Simulation summary

With DFT-PBEsol, we obtain for cubic FeGe [Pm-3m] a unit cell volume of 23.49 Å³ and a number of formula units Z of 1.